Simulation summary

zeta-niobium pentoxide by MACE-MPA-0 (machine-learned potential) (remark: without LO-TO splitting) => top optical phonon 889 cm-1; vs observed: highest zone-centre phonon = 935 cm⁻¹ (B, 298 K)
Ga2Mg2O5 [P63/mmc] by MACE-MPA-0 (machine-learned potential) (remark: without LO-TO splitting) => top optical phonon 622 cm-1
ZrBa2Li2S5 [C2/m], +0.5% isotropic strain within the (001) plane by r2SCAN (remark: without LO-TO splitting) => top optical phonon 450 cm-1
HgPbTe2 [Pmn21], pressurized to 1 GPa by PBEsol (remark: without LO-TO splitting) => top optical phonon 127 cm-1
CoAuP [F-43m] by MACE-MPA-0 (machine-learned potential) (remark: without LO-TO splitting) => top optical phonon 236 cm-1
Ba2AlSbTe5 [Pnma] by r2SCAN+rVV10 (remark: without LO-TO splitting) => top optical phonon 333 cm-1
Mg2Cd2STe3 [Cm], -3.6% biaxial strain in the (001) plane by PBEsol (remark: without LO-TO splitting) => top optical phonon 310 cm-1
AuCaSrAs [F-43m] by PET-OMAD-S (machine-learned potential) (remark: without LO-TO splitting) => top optical phonon 160 cm-1